First-principles data

* InAgSeTe (Cc, #9): MACE-MPA-0+D3(BJ) (machine-learned potential) unit cell volume 488.4 Å³, number of atoms in the cell 16
* ordered In0.5Ga0.5P (Pmn2_1, #31): PET-OMat-S (machine-learned potential) unit cell volume (8 atoms) 188.0 Å³, volume per atom 23.50 Å³
* niobium: DFT-r2SCAN unit cell volume 35.88 Å³, number of atoms in the cell 2
* Hg4MgSeTe4 (R3m, #160): DFT-r2SCAN unit cell volume (hexagonal axes) 1015 Å³, number of formula units Z 3
* SnCdSb2 (I-42d, #122): DFT-r2SCAN unit cell volume (16 atoms) 560.1 Å³, volume per atom 35.00 Å³
* Cu4Ti (Pnma, #62): r²SCAN+D3(BJ) unit cell volume 240.9 Å³, number of formula units Z 4, volume per atom 12.05 Å³
* LuPb2AsO6 (P4/mmm): PET-MAD-S 1.6 (machine-learned potential) unit cell volume 133.5 Å³, number of atoms in the cell 10
* Co2Pt2Cu3 (C2/m): EAM (force field) unit cell volume (Z = 2) 169.2 Å³